At the HSE06+D3 level, a sheet of YSI (space group Pmmn) (2 layers) shows a calculated min. direct gap of 3.736 eV and a hole conductivity effective mass (directional harmonic mean) of 0.435 m₀.

According to r²SCAN, Sc3SnC (space group Pm-3m) has a λ at the reflectance dip of 440 nm and a reflectance at the dip minimum of 40 %.

According to r²SCAN, MgO10P2Ti2 (space group P2_1/c, No. 14) has an electronic dielectric constant of 3.59, an ε_0 − ε_∞ of 7.30, a refractive index (RI) of 1.90, a refractive index anisotropy (Δn) of 0.156, a R (below E_g) of 0.096 and an α_el of 19.2 Å³ per formula unit.

According to HSEsol, CrB-type BTa (+1.6% biaxial strain in (001), no Poisson relaxation) has a wavenumber of the lowest-lying optical phonon at the Brillouin zone centre (negative if imaginary) of 158.8 cm^-1.

At the r²SCAN level, Al2Ge2Tb (space group P-3m1, No. 164) shows a phonon-limited resistivity at 300 K along the most conductive direction (r2SCAN, with any spin-orbit correction) of 12.97 micro-ohm cm.

At the r²SCAN+rVV10 level, Br8In3MgTl3 (space group R-3m, No. 166) shows an EFG V_zz (In) of 2.80 ×10²¹ V/m², an EFG asymmetry parameter η at the In site of 0.36, an In quadrupolar coupling magnitude of 52.4 MHz and a highest nuclear quadrupole resonance frequency of indium of 8.63 MHz.

At the HSE level, ZnSb2F12 (space group P-1) shows a calculated bandgap energy of 6.57 eV.

At the r²SCAN level, As4Cu6S12Zn3 (space group P1, No. 1) shows an energy above the hull (EAH) of 34 meV/atom, a cohesive energy of 3.42 eV per atom and a mass per unit volume of 4.38 g cm⁻³. Measurements on As4Cu6S12Zn3 (nowackiite, R3) find a density of 4.3 g/cm³ (single crystal, calculated from cell, X-ray).

According to dielectric-dependent PBE0, a film of a-Ga0.8Ti0.2O1.6 on GaN (remark: a learned potential made the glass) has a calculated E_g,ins of 5.012 eV.

According to HSE, Cu3InO2 (space group Ibam, No. 72) has a ΔH_f of -0.46 eV per atom.

At the r²SCAN+rVV10 level, K2SeTe2Tl2 (space group C2/m, No. 12) shows a normalized first moment of the occupied Te 5s projected density of states about E_F of -10.76 eV, a Te 5p orbital occupancy per atom of 4.6, a normalized first moment of the occupied Te 5p projected density of states about E_F of -2.00 eV, a Se 4p orbital occupancy per atom of 4.8 and a normalized first moment of the occupied Se 4p projected density of states about E_F of -2.09 eV.

At the r²SCAN+U shifted to the HSE06 gap level, CoO3Zn (space group P-1, No. 2) shows a calculated energy difference ΔE (absorption onset minus band gap) of 0.04 eV, an optical absorption edge at 10 μm⁻¹ (direct transitions only) of 2.75 eV, an α_dir(589 nm) of 0.00 per μm and a theoretical maximum power conversion efficiency of a 0.5 μm thick solar cell from direct absorption of 13.1 %.

According to r²SCAN, Mo3Rh6V (space group P2_1/m, No. 11) has a V 3d partial density of states at the Fermi level per eV per V atom of 0.87, a Mo 4d partial density of states at the Fermi level per eV per Mo atom of 0.69 and a Rh 4d partial density of states at the Fermi level per eV per Rh atom of 0.53.

At the r²SCAN+rVV10 with HSE06 band edges level, Co replacing Au (Co_{Au}) in Au3K3Sb2 (space group R-3m, No. 166) (defect formation energy minimized over growth conditions) shows an energy of formation for net charge +1 with the electron chemical potential at the VBM of 0.56 eV, an energy of formation for net charge 0 with the electron chemical potential at the VBM of 0.90 eV and an energy of formation for net charge -1 with the electron chemical potential at the VBM of 2.81 eV.

According to r²SCAN, C5Zr6 (space group C2/m, No. 12) has a lattice parameter along the a axis of 5.787 angstrom, a b lattice parameter of 10.00 angstrom and a cell length c of 5.785 angstrom.

At the MACE-MPA-0 (machine-learned potential) level, H4Mg2Pd (space group I4/mmm, No. 139) shows a wavenumber of the lowest-lying optical phonon at the Brillouin zone centre (negative if imaginary) of 135.5 cm^-1.

At the SCAN level, Pb3S4Sn (space group C2/c, No. 15) (remark: doubtful: it includes the strain energy of another functional's geometry) shows an energy measured from that of the C2/m ordering with an unlike-pair fraction of 42% of -0.119 meV/atom.

According to r²SCAN+U, BaMoO3 (space group P4/mmm) has a stiffness matrix element C11 of 298 GPa, a stiffness matrix element C12 of 107 GPa, a stiffness matrix element C13 of 96.8 GPa, a stiffness matrix element C33 of 402 GPa, a stiffness matrix element C44 of 89.4 GPa and a stiffness matrix element C66 of 85.8 GPa.

According to r²SCAN, O3PdSr (space group P6_3mc, No. 186) has an energy separation between the two highest valence bands of 0.17 eV.

At the r²SCAN level, Nb5B6 (space group Cmmm) shows a Nb 4d orbital occupancy per atom of 4.1, a normalized first moment of the occupied Nb 4d projected density of states about E_F of -3.44 eV, a B 2p orbital occupancy per atom of 2.5 and a normalized first moment of the occupied B 2p projected density of states about E_F of -4.94 eV.

At the r²SCAN+rVV10 level, the (110) surface of ordered Cd0.5Zn0.5Se (space group I-42d, No. 122) (outermost layer Se, subsurface CdZn, from the bulk band edges) shows an E_vac − E_VBM of 5.96 eV.

At the r²SCAN level, AgBC4N4 (space group P-43m) (at 6 GPa) (remark: doubtful) shows a hole conductivity effective mass (directional harmonic mean) of 3.192 m₀.

At the r²SCAN level, TaPtSi (space group P-62m) shows a DOS at E_F with SOC of 0.52 per eV per atom and a cohesive energy with SOC of 6.46 eV per atom.

According to r²SCAN + spin-orbit coupling, NaLi3Ti2O6 (space group C2/m) has a r2SCAN band gap with spin-orbit coupling of 3.59 eV.